Calculated properties

We ran PBE0 on an Y–Al defect pair (Y_Ge–Al_Ge) in α-quartz GeO2 [P3_121, No. 152] (remark: Al_Ge–Y_Ge can rearrange into a lower defect; the host may rearrange around Al_Ge–Y_Ge(+2); Y_Ge can rearrange into a lower defect; the host may rearrange around Y_Ge(+2); a lower state of Y_Ge(+2) may be missing) and found that its E_bind (Al_Ge^{0} + Y_Ge^{2+} -> (Al_Ge-Y_Ge)^{2+}, energy released on pairing) is 0.62 eV.

When the Si–vacancy pair (Vac_C–Si_C) in cubic diamond (C) is calculated with r²SCAN, the E_bind (Si_C^{0} + Vac_C^{+} -> (Si_C-Vac_C)^{+}, energy released on pairing) is 4.49 eV, the E_bind (Si_C^{0} + Vac_C^{0} -> (Si_C-Vac_C)^{0}, energy released on pairing) is 4.91 eV, the E_bind (Si_C^{0} + Vac_C^{-} -> (Si_C-Vac_C)^{-}, energy released on pairing) is 5.64 eV and the E_bind (Si_C^{0} + Vac_C^{2-} -> (Si_C-Vac_C)^{2-}, energy released on pairing) is 7.95 eV.

We ran r²SCAN on a Si–N defect pair (Si_Ga–N_P) in GaP and found that its E_bind (N_P^{0} + Si_Ga^{+} -> (N_P-Si_Ga)^{+}, energy released on pairing) is -0.05 eV.

When Sn on Ge's site next to Sn on Ge's site in zinc-blende SiGe [F-43m] (an ordered alloy) is calculated with HSE (remark: Sn_Ge–Sn_Ge(0) can rearrange into a lower defect; Sn_Ge(0) can rearrange into a lower defect), the E_bind (Sn_Ge^{0} + Sn_Ge^{0} -> (Sn_Ge-Sn_Ge)^{0}, energy released on pairing) is -0.02 eV.

We ran HSE on a Ti–Mg defect pair (Ti_Hf–Mg_Hf) in HfO2 [Pca2_1, No. 29] (remark: Mg_Hf–Ti_Hf(-4) may not be converged) and found that its E_bind (Mg_Hf^{2-} + Ti_Hf^{2-} -> (Mg_Hf-Ti_Hf)^{4-}, energy released on pairing) is -0.58 eV.

We ran r²SCAN on a C–Sc defect pair (C_i–Sc_Si) in 4H-SiC and found that its E_bind (Sc_Si^{-} + C_i^{2+} -> (Sc_Si-C_i)^{+}, energy released on pairing) is 1.65 eV, its E_bind (Sc_Si^{-} + C_i^{+} -> (Sc_Si-C_i)^{0}, energy released on pairing) is 1.07 eV, its E_bind (Sc_Si^{-} + C_i^{0} -> (Sc_Si-C_i)^{-}, energy released on pairing) is 0.53 eV and its E_bind (Sc_Si^{-} + C_i^{-} -> (Sc_Si-C_i)^{2-}, energy released on pairing) is 0.42 eV.

When Ga on Zn's site next to interstitial H in InGaZnO4 [P2/m] (an ordered alloy) is calculated with PBE0, the E_bind (Ga_Zn^{+} + H_i^{+} -> (Ga_Zn-H_i)^{2+}, energy released on pairing) is -0.48 eV.

We ran r²SCAN on O on N's site next to Si on N's site in β-Si3N4 [P63/m] (remark: some electrons of O_N–Si_N(-4) may be the host's own; O_N–Si_N(-4) may not be converged; the host may rearrange around O_N(-3); some electrons of O_N(-3) may be the host's own) and found that its E_bind (O_N^{3-} + Si_N^{-} -> (O_N-Si_N)^{4-}, energy released on pairing) is 0.09 eV.